{"compound": "YbAcS3", "space_group": "Cmcm, no. 63", "method": "r²SCAN shifted to the HSE06 gap", "theoretical absorption onset relative to the band gap [eV]": 0.04, "direct optical absorption onset E_onset at 10 μm⁻¹ [eV]": 1.96, "coefficient of direct absorption for 589 nm light [per μm]": 46, "photovoltaic efficiency limit of a 0.5 μm film from direct optical transitions [%]": 25.3}
{"compound": "TaCoSi", "space_group": "F-43m, no. 216", "method": "r²SCAN", "cell volume per atom [A^3/atom]": 14.6}
{"compound": "Cmc21 SrBi2Ta2O9(100) on F-43m AlP(100)", "method": "r²SCAN+rVV10 with HSE06 band edges", "E_v(SrBi2Ta2O9) - E_v(AlP) [eV]": -1.97, "E_c(SrBi2Ta2O9) - E_c(AlP) [eV]": -0.50}
{"compound": "NaReF6", "space_group": "P42/mcm, no. 132", "method": "r²SCAN", "crystallographic density D_x [g/cc]": 4.99, "decomposition energy ΔE_d (compound minus competing phases) [meV/atom]": -28, "atomisation energy per atom [eV atom⁻¹]": 4.31}
{"compound": "LaCo4B4", "space_group": "P42/n, no. 86", "system": "(0 0 1) surface, 5.6 Å thick film", "method": "MACE-MPA-0 (machine-learned potential)", "γ_surf [J/m2]": 2.32}
{"compound": "La12MgNi5", "space_group": "Immm, no. 71", "method": "r²SCAN", "ΔH_f [eV atom⁻¹]": -0.20}
{"compound": "ZnNiF6", "space_group": "R-3, no. 148", "method": "r²SCAN+U", "static dielectric constant κ": 7.0}
{"compound": "SrCaSb", "space_group": "I4/mmm", "system": "at 4 GPa", "method": "r²SCAN", "cell parameter a [Å]": 4.728, "lattice constant c [Å]": 16.89, "crystallographic density D_x [g/cc]": 4.388, "average nearest-neighbor distance [Å]": 3.255, "minimum distance from Ca to its nearest neighbors [Å]": 3.243, "maximum distance from Ca to its first-shell neighbors [Å]": 3.779}
{"compound": "C22H44N2O4", "space_group": "P-1, no. 2", "method": "r²SCAN+rVV10", "ΔH_f [eV atom⁻¹]": -0.28}
{"compound": "RbHTeOF4", "space_group": "C2/c", "method": "r²SCAN", "formation energy relative to the convex hull [meV/atom]": 0.0, "atomisation energy per atom [eV atom⁻¹]": 3.65, "crystallographic density D_x [g/cc]": 3.86, "DFT+SOC formation energy [eV atom⁻¹]": -2.178}
{"compound": "bilayer CuSe2Br", "method": "r²SCAN+rVV10", "work of separation [J/m2]": 0.270, "shear stiffness K_s [GPa/nm]": 20.1, "gap between the layers' outermost nuclei [Å]": 2.30}
{"compound": "Zr6Al2GaC3", "space_group": "C2/m, no. 12", "method": "PET-OMAD-S (machine-learned potential)", "isotropic shear modulus μ (Hill approximation) [GPa]": 74.21, "modulus of elasticity (Hill average) [GPa]": 182.9, "highest phonon frequency at q = 0 for the cell used in the calculation [1/cm]": 598.3, "Zr2GaC–Zr2AlC mixing energy (R-3m endmembers as reference) [meV/atom]": 4.610, "Poisson's ratio ν_H in the Hill approximation": 0.232, "longitudinal acoustic velocity (polycrystalline average) [km/s]": 6.035}
{"compound": "SnGeHgO2Cl2", "space_group": "Cm, no. 8", "method": "LDA", "remark": "doubtful: it includes the strain energy of another functional's geometry", "ΔH_f [eV atom⁻¹]": -1.09}
{"compound": "BeSeO3·H2O", "space_group": "P212121, no. 19", "system": "S_O, crystallographic site 4a located at 0.21, 0.83, 0.88", "method": "DD-RSH-CAM", "charge-state transition level (-/2-) referenced to the VBM [eV]": 7.41, "charge-state transition level (-/2-) under the CBM [eV]": 1.49}
{"compound": "CaMg14FeO16", "space_group": "Pmmm, no. 47", "method": "r²SCAN+U", "K_0 [GPa]": 161}
{"compound": "Sb4STe5", "space_group": "Cm, no. 8", "system": "isolated sheet, 3-layer-thick film", "method": "HSE06+D3", "cleavage energy E_cl [J/m2]": 0.26}
{"compound": "FrLaHgSe3", "space_group": "Cmcm, no. 63", "method": "r²SCAN+rVV10", "cell volume per atom [A^3/atom]": 33.8}
{"compound": "chalcopyrite BeGeP2", "system": "atoms: as cut", "method": "G0W0 from r²SCAN", "theoretical G₀W₀ gap [eV]": 1.80}
{"compound": "YRuAl11", "space_group": "C2/m", "system": "Lu substituting for Y, 1 in 4", "method": "optB88-vdW", "remark": "doubtful: it includes the strain energy of another functional's geometry", "substitution energy [eV]": 0.48}
{"compound": "LaFe2AsN", "space_group": "Cmcm, no. 63", "method": "PBEsol", "electronic DOS in a window of about ±0.4 eV centered on the Fermi energy [states/eV per atom]": 0.738}
{"compound": "Cs2Mn3Br8", "space_group": "C2/m, no. 12", "method": "r²SCAN+U+rVV10", "ΔH_f [eV atom⁻¹]": -1.48}
{"compound": "CsLaCuF6", "space_group": "Imma, no. 74", "method": "r²SCAN+U", "electric field gradient (EFG) V_zz at cesium nuclei [×10²¹ V/m²]": 3.57, "Cs quadrupolar asymmetry parameter η_Q": 0.14, "Cs NQCC (absolute value) [MHz]": 0.296, "highest nuclear quadrupole resonance frequency of cesium [MHz]": 0.063, "electric field gradient (EFG) V_zz at lanthanum nuclei [×10²¹ V/m²]": 8.70, "La quadrupolar asymmetry parameter η_Q": 0.86}
{"compound": "Tl2CuPdF6", "space_group": "I4/mmm, no. 139", "method": "r²SCAN shifted to the HSE06 gap", "direct optical absorption onset E_onset at 1 μm⁻¹ [eV]": 3.19, "theoretical absorption onset relative to the band gap [eV]": 0.01, "direct optical absorption onset E_onset at 10 μm⁻¹ [eV]": 3.31, "coefficient of direct absorption for 589 nm light [per μm]": 0.00, "photovoltaic efficiency limit of a 0.5 μm film from direct optical transitions [%]": 2.8}
{"compound": "HfVIr", "space_group": "Imma, no. 74", "system": "(2 1 1) surface", "method": "r²SCAN", "work function Φ [eV]": 4.22}
{"compound": "GdNi2O5", "space_group": "Pbam, no. 55", "method": "r²SCAN+U", "cell volume per atom [A^3/atom]": 10.6}
{"compound": "Cr2TiS4", "space_group": "Cm", "method": "r²SCAN", "theoretical direct band gap [eV]": 0.12}
{"compound": "C7H7NO3S", "space_group": "P-1", "method": "r²SCAN+D3(BJ)", "lowest optical phonon frequency at Γ (imaginary shown as negative) [1/cm]": 40.44}
{"compound": "SrCuScTe2S", "space_group": "Cmcm, no. 63", "method": "r²SCAN", "formation energy relative to the convex hull [meV/atom]": 45, "atomisation energy per atom [eV atom⁻¹]": 4.33, "crystallographic density D_x [g/cc]": 5.36, "DFT+SOC formation energy [eV atom⁻¹]": -1.459}
{"compound": "ZnGa2Te3S", "space_group": "P1", "system": "at 300 K", "method": "r²SCAN+rVV10", "κ_ph [W m⁻¹ K⁻¹]": 7.0, "k_L (no isotope scattering) [W m⁻¹ K⁻¹]": 7.2, "lattice thermal conductivity of a polycrystal with 100 nm grains [W m⁻¹ K⁻¹]": 3.4, "phonon thermal diffusivity D_ph [mm²/s]": 4.9, "isochoric heat capacity Cv [MJ/(m³ K)]": 1.42, "anharmonic linewidth/frequency (heat-capacity-weighted, %)": 1.1}
{"compound": "K3NaP2O6F2", "space_group": "P-3m1", "method": "r²SCAN", "electric field gradient (EFG) V_zz at sodium nuclei [×10²¹ V/m²]": -0.47, "Na quadrupolar asymmetry parameter η_Q": 0.00, "Na NQCC (absolute value) [MHz]": 1.17, "highest nuclear quadrupole resonance frequency of sodium [MHz]": 0.586, "electric field gradient (EFG) V_zz at phosphorus nuclei [×10²¹ V/m²]": 9.39, "P quadrupolar asymmetry parameter η_Q": 0.00}
{"compound": "SrTaO2N", "space_group": "Cc", "method": "r²SCAN", "frequency of the most intense Raman mode [1/cm]": 195, "area % of the strongest Raman peak": 23, "Raman efficiency dS/dΩ of the most intense line [×10⁻⁹ per cm per sr]": 4500, "Raman efficiency (total) [×10⁻⁹ per cm per sr]": 19000, "average electronic dielectric constant": 6.08}
{"compound": "TaZnAl", "space_group": "P4/nmm, no. 129", "system": "in the unit cell of TaAuAl", "method": "BLYP", "electronic DOS in a window of about ±0.2 eV centered on the Fermi energy [states/eV per atom]": 0.485}